Calculated properties

We ran N12 on cubic antiperovskite Sr3SiO and found that its conventional cell volume is 121.9 Å³ and its number of atoms in the cell is 5.
When TmRhSn in P-62m is calculated with r²SCAN, the unit cell volume (9 atoms) is 182.0 Å³.
When Hf2Ti3O10 in R-3m is calculated with SevenNet-l3i5 (machine-learned potential), the cell volume (hexagonal axes) is 451.3 Å³ and the number of atoms in the cell is 45.
We ran r²SCAN on YHSe in P-6m2 and found that its cell volume V (3 atoms) is 50.01 Å³.
When GdMg11FeSi11O36 in Pm is calculated with r²SCAN, the unit cell volume (Z = 1) is 507.0 Å³.
We ran PET-OMat-S+D3(BJ) (machine-learned potential) on Te5Se in C2 and found that its volume of the conventional unit cell (12 atoms) is 373.0 Å³.
When ScAsO4 in Cmmm is calculated with GGA-PBE, the conventional cell volume is 131.0 Å³ and the number of formula units Z is 2.
We ran TPSS on tetrataenite (NiFe) and found that its volume of the unit cell is 21.91 Å³ and its number of atoms in the cell is 2.